Calculated properties

Au4AgGa in #65 by HSE12 (remark: doubtful: it relaxed to a cell whose proportions differ from the given one's by over 8%) => unit cell volume 207.1 Å³, number of formula units Z 2
Nb4BSi in P4/mcc by r²SCAN => unit-cell volume 179.9 Å³, number of formula units Z 2, volume per atom 14.99 Å³
CoU2O6 in #150 by r2SCAN+U => unit cell volume 362.3 Å³, number of atoms in the cell 27
Ba7Sr8Mg(O2)16 in #1 by r²SCAN => cell volume (Z = 1) 745.0 Å³
fcc Kr in Fm-3m by r2SCAN+D3(BJ) => cell volume V 185.3 Å³, number of atoms in the cell 4
TaW4Mo in P21/m by EAM (force field) => unit-cell volume (12 atoms) 193.8 Å³
Ti4V2CN5 in #156 by r²SCAN => unit cell volume 111.0 Å³, number of atoms in the cell 12
YScIn2N4 in #99 by AM05 => volume of the conventional unit cell 101.7 Å³, number of atoms in the cell 8, volume per atom 12.71 Å³
ZrIr2As2 in #139 by HSE06 => volume of the unit cell 170.1 Å³, number of atoms in the cell 10
W3C2 in P63/mmc by r²SCAN => unit cell volume (10 atoms) 116.8 Å³
PdSBr2 in #2 by r2SCAN+rVV10 => cell volume 199.0 Å³, number of atoms in the cell 8
YbCo2O4 in #10 by GGA-PBEsol => conventional cell volume (Z = 1) 78.51 Å³